Calculated properties

Task: estimate the OFR2 result for PdAl6Ge2 [P-62m].
Answer: unit cell volume 149.9 Å³, number of formula units Z 1 and volume per atom 16.65 Å³

Task: estimate the r2SCAN+U result for Cs₂BaU₂O₇ [No. 139].
Answer: cell volume V (24 atoms) 461.5 Å³ and volume per atom 19.23 Å³

Task: estimate the HSE06+D3 result for sulvanite Cu₃VS₄ [No. 215].
Answer: unit cell volume (Z = 1) 150.2 Å³

Q: What does PBEsol give for D019 MoRh3 [P63/mmc]?
A: The unit cell volume (Z = 2) is 110.3 Å³ and the volume per atom is 13.79 Å³.